| Compound | Method | Superconducting temperature by anisotropic Eliashberg theory [K] |
|---|---|---|
| D022 Al3Hf | anisotropic Eliashberg theory in PBEsol | 0.0 |